[r²SCAN] Ni (P63/mmc): electrons per atom (filled shells, Ni 3d) = 8.8, band centre from the Fermi level (filled shells, Ni 3d) = -2.39 eV